Calculations on Sc2Rh4Ir2C [I4/mmm] with r2SCAN yield an electric field gradient Vzz at Sc of 0.84 ×10²¹ V/m², an EFG asymmetry parameter η at the Sc site of 0.00, an unsigned quadrupole coupling constant (QCC) of Sc of 4.44 MHz and a highest pure quadrupole resonance frequency of scandium of 0.952 MHz.
Calculations on wolframite-type InVO₄ (+3% biaxial strain in the (001) plane, other dimensions held) with r2SCAN yield a min. optical phonon freq. at Γ (imag. as negative) of 56.51 cm^-1, a relative permittivity εr (electronic contribution, averaged over directions) of 6.118 and a directionally averaged long-wavelength refractive index of 2.473.
Calculations on the Al_Mg defect in Sr₂MgBiSb [Cmc2₁, #36] (in the growth that favours it most) with r2SCAN+rVV10 with HSE06 band edges yield a formation energy (EF = Eg/2) of 0.31 eV.
With r2SCAN, we obtain for MgAl2GeN4 [I-42m] an rms displacement of Ge along one axis at 0 K of 3.2 pm and an rms displacement of Ge along one axis at 300 K of 5.2 pm.
Calculations on Au₈CuIn₂ [Immm, #71] with PET-MAD-S 1.6 (machine-learned potential) yield a min. optical phonon freq. at Γ (imag. as negative) of 32.99 cm^-1.
With r2SCAN, we obtain for half-Heusler YNiBi [F-43m] a convex hull distance ΔE_hull of 0.0 meV/atom, an energy of cohesion of 4.44 eV atom⁻¹, a mass density of 8.83 g/cm³ and a heat of formation with spin-orbit effects included of -0.717 eV atom⁻¹.
Calculations on Fr₂AuBr₇ [I4/mmm, #139] with HSE06 yield a calculated Eg (direct) of 2.03 eV, a calculated energy gap including spin-orbit interaction of 1.92 eV and a calculated minimum direct band gap with spin-orbit coupling of 2.02 eV.
Calculations on a small hole polaron in In₆TeO₁₂ [R3̄, #148] with r2SCAN yield a polaron self-trapping energy of 0.43 eV, a level energy relative to the VBM (E − E_VBM) of 1.18 eV and a structural distortion energy ΔE_dist of 0.75 eV.
Calculations on PbMn(PO₄)₂ [C2/m, #12] with r2SCAN+U yield a hole eff. mass (b direction) of 1.6 m0, an effective mass of holes in a direction inclined at 13° to [101̄] of 2.5 m0 and an effective mass of holes in a direction inclined at 9° to [101] of 22 m0.
Calculations on CsCo₂P₂ [I4/mmm, #139] with r2SCAN yield a shear elastic modulus of 45.2 GPa, a Young's modulus of 109 GPa, a Poisson ratio of 0.21, a mass density of 5.28 g/cm³, a bulk modulus B of 60.1 GPa and an A^U of 0.55.
Calculations on Nb₂Co₃Al [Cmmm, #65] with PBEsol yield a V/N of 12.9 Å³/atom.
Calculations on RhSbSe₄ [C2/m, #12] with HSE06+D3 yield an a of 12.10 Å, a unit cell dimension b of 3.713 Å, a lattice parameter c of 6.400 Å, a mass density of 6.352 g/cm³, an average nearest-neighbor distance ⟨dNN⟩ of 2.504 Å and a β (conventional cell) of 100.5 degrees.
Calculations on MgInSn [P2/m, #10] with r2SCAN yield a N(EF) including spin-orbit coupling of 0.43 per eV per atom.
Calculations on LaPt₄Zn₂ [I4/mmm, #139] (on the lattice of LaNi4Zn2) with r2SCAN yield a DOS near EF (about ±0.2 eV) of 0.412 states/eV per atom.
Calculations on holes in MgInAlF6 [P312] with r2SCAN with spin–orbit coupling yield a Seebeck coefficient at 900 K and a carrier concentration of 1e+18 cm⁻³ of 775 μV K⁻¹, a Seebeck coefficient at 900 K and a carrier concentration of 1e+19 cm⁻³ of 577 μV K⁻¹, a Seebeck coefficient at 900 K and a carrier concentration of 1e+20 cm⁻³ of 380 μV K⁻¹ and a Seebeck coefficient at 900 K and a carrier concentration of 1e+21 cm⁻³ of 190 μV K⁻¹.
Calculations on TlCm3O6 [Cmc21] with r2SCAN yield a 6s-projected electron count per Tl site in the occupied bands of 0.8, an occupied Tl 6s band centre relative to the VBM of -6.45 eV, a 6p-projected electron count per Tl site in the occupied bands of 0.8, an occupied Tl 6p band centre relative to the VBM of -3.66 eV, a Cm 6d orbital occupancy per atom of 1.2 and an ε_6d − E_VBM (Cm, occupied states) of -3.36 eV.